| crystal | space group | functional | result |
|---|---|---|---|
| LaCo4 | I4/mmm, no. 139 | r²SCAN | interband ε2 (3 eV) 14; interband ε2 (5 eV) 7.7 |
| Ca3Rh2As3 | Cmcm | r²SCAN | interband ε2 (3 eV) 7.5; interband ε2 (5 eV) 7.7 |
| Y3Cu3Al8 | Immm, no. 71 | r²SCAN | interband ε2 (0.5 eV) 44; interband ε2 (0.75 eV) 38; interband ε2 (1 eV) 34; interband ε2 (1.25 eV) 31; interband ε2 (1.5 eV) 27; interband ε2 (2 eV) 28 |
| Ti4Rh3Ir | P4/mmm, no. 123 | r²SCAN | interband ε2 (3 eV) 22; interband ε2 (5 eV) 13 |